Computed values

Cr₂O₃ (chromia) (space group Immm) was studied in MACE-MPA-0 (machine-learned potential) (remark: not the ground state), where its cell volume (10 atoms) equals 108.2 Å³. Within DFT-r2SCAN, Mn₂Fe₇ (space group P-3m1) is found to have a volume of the conventional unit cell (9 atoms) of 112.3 Å³. CoSi₄O₁₀ (space group P4/ncc) was studied in BEEF-vdW, where its volume of the conventional unit cell (Z = 4) equals 829.8 Å³. MnSO₄ (manganese sulfate) (space group Cmcm) was studied in DFT (LDA), where its volume of the unit cell (Z = 4) equals 272.9 Å³ and its volume per atom equals 11.37 Å³. Within SCAN, HfAuIn (space group F-43m) is found to have a conventional cell volume (Z = 4) of 259.1 Å³. Within DFT-r2SCAN, HfTi₂O (space group Cmmm) is found to have a volume of the unit cell (Z = 2) of 116.0 Å³. Fe₃Sn (space group Fm-3m) was studied in DFT-PBEsol, where its unit-cell volume (Z = 4) equals 206.8 Å³ and its volume per atom equals 12.93 Å³. Ca₂WReO₆ (space group Fm-3m) was studied in DFT-PBEsol, where its unit cell volume equals 484.3 Å³, its number of atoms in the cell equals 40 and its volume per atom equals 12.11 Å³. Within DFT-r2SCAN, BaPbHf₂(BO₃)₄ (space group P-1) is found to have a volume of the conventional unit cell (20 atoms) of 253.6 Å³. antifluorite Mg2Sn (space group Fm-3m) was studied in DFT-PBE, where its cell volume equals 315.5 Å³, its number of atoms in the cell equals 12 and its volume per atom equals 26.29 Å³. Within AM05, Ti₂GeSi (space group Amm2) is found to have a conventional cell volume of 134.5 Å³, a number of formula units Z of 2 and a volume per atom of 16.82 Å³. BaCrO₄ (barium chromate) (space group Pnma) was studied in DFT-r2SCAN, where its volume of the unit cell equals 372.7 Å³ and its number of atoms in the cell equals 24. Within DFT-r2SCAN, CsNaZrTe₃ (space group Cmcm) is found to have a unit cell volume (24 atoms) of 862.8 Å³. La4Ag3Ga (space group Pmm2) was studied in DFT-r2SCAN, where its volume of the conventional unit cell equals 228.0 Å³ and its number of atoms in the cell equals 8. Within DFT (LDA), CdZnSeTe (space group P3m1) is found to have a unit cell volume of 107.3 Å³, a number of atoms in the cell of 4 and a volume per atom of 26.83 Å³. Within OFR2, CrMn₂Pd (space group Fm-3m) (remark: doubtful) is found to have a volume of the unit cell of 221.2 Å³ and a number of atoms in the cell of 16. Within DFT-r2SCAN, Mo₅ReAsTe₇ (space group P1) is found to have a unit cell volume of 362.6 Å³ and a number of atoms in the cell of 14. AuAg₂SnBi (space group P3m1) was studied in r²SCAN+rVV10, where its cell volume equals 119.4 Å³ and its number of formula units Z equals 1. Within BEEF-vdW, HgCu₅ (space group Amm2) is found to have a cell volume of 171.1 Å³ and a number of atoms in the cell of 12. NaBaSb (space group P4/nmm) was studied in r²SCAN+rVV10, where its volume of the unit cell (Z = 2) equals 209.6 Å³. Sr₂HfFeO₆ (space group Fm-3m) was studied in DFT-r2SCAN, where its volume of the unit cell (40 atoms) equals 482.5 Å³. Within DFT-r2SCAN, Co₆GaAl₅ (space group Cmmm) is found to have a unit cell volume (Z = 2) of 271.0 Å³. CuSO4·5H2O (space group P-1) was studied in r²SCAN+D4, where its conventional cell volume equals 350.3 Å³, its number of formula units Z equals 2 and its volume per atom equals 8.340 Å³. RaIrF6 (space group R-3) was studied in DFT-r2SCAN, where its volume of the unit cell (hexagonal axes, Z = 3) equals 362.6 Å³ and its volume per atom equals 15.11 Å³.